Calculated properties

* tetragonal V5Ge3 (I4/mcm): OFR2 spin moment of vanadium 0.00 Bohr magnetons
* D022 VNi3: PBE+D3 spin moment of vanadium 0.00 Bohr magnetons, spin moment of nickel 0.00 Bohr magnetons
* hexagonal VSi2: r²SCAN0 spin moment of vanadium 0.32 Bohr magnetons